Calculated properties

| crystal | symmetry | theory | result |
|---|---|---|---|
| CuGaInTe₄ | P222, No. 16 | PBEsol | volume of the unit cell 209.5 Å³; number of atoms in the cell 7 |
| GaLa₂N₆Sc₃ | Pm, No. 6 | PBEsol | unit cell volume 156.6 Å³; number of formula units Z 1 |
| Cd₄Hg₂Se₅Te | Cm, No. 8 | HSE06 | unit cell volume (Z = 2) 724.1 Å³ |
| BSbO4 | I41/amd | LDA | unit-cell volume (Z = 4) 219.8 Å³ |
| S₃Sc₄Se | Cmmm, No. 65 | r2SCAN | conventional cell volume (16 atoms) 293.8 Å³; volume per atom 18.36 Å³ |
| I₂Pb₂Te | R3̄m, No. 166 | LDA | volume of the conventional unit cell (hexagonal axes, 15 atoms) 549.3 Å³ |
| ZnSe (zinc selenide) | - | r2SCAN | cell volume 181.8 Å³; number of atoms in the cell 8 |
| Au₃In₂Pd₄ | C2/m, No. 12 | PBEsol | unit cell volume (18 atoms) 295.5 Å³ |
| Si₄TaZr₃ | Pm, No. 6 | HSE06 | conventional cell volume 134.3 Å³; number of formula units Z 1; volume per atom 16.79 Å³ |
| zinc-blende cadmium sulphide | F4̄3m, No. 216 | LAK | unit-cell volume 211.8 Å³; number of formula units Z 4; volume per atom 26.48 Å³ |
| Au₂Pd₂Zn₅ | P1̄, No. 2 | r2SCAN | cell volume V (Z = 1) 133.9 Å³ |
| Sn (tin) | I4/mmm, No. 139 | PET-MAD-S 1.6 (machine-learned potential) | cell volume 299.7 Å³; number of atoms in the cell 8; volume per atom 37.46 Å³ |
| AsCuOPd | P4/nmm, No. 129 | MACE-MPA-0 (machine-learned potential) | unit cell volume 137.1 Å³; number of atoms in the cell 8 |
| Al₃Mg₄O | R3̄m, No. 166 | r2SCAN | unit cell volume (hexagonal axes, Z = 6) 793.4 Å³ |
| Cu2GaAlO4 | C2/c | HSE06 | unit cell volume 335.0 Å³; number of atoms in the cell 32 |
| AsRhZr | F4̄3m, No. 216 | r2SCAN+rVV10 | conventional cell volume (12 atoms) 222.0 Å³ |